Calculated properties

Calculations on AuInTe2 (Ibam, No. 72) with evGW0 from r2SCAN yield a least direct gap by evGW0 of 1.61 eV.

With evGW0 from r2SCAN, we obtain for orthorhombic ZnGeN2 (Pna21) a least direct gap by evGW0 of 3.72 eV. Measurements on it find a band gap of 3.2 eV.

With evGW0 from r2SCAN, we obtain for wurtzite gallium mononitride a least direct gap by evGW0 of 3.64 eV. In experiments on GaN (P63mc), the band gap is 3.4 eV (bulk).

With evGW0 from r2SCAN, we obtain for OsInGa2 (Pmn21) a least direct gap by evGW0 of 1.26 eV.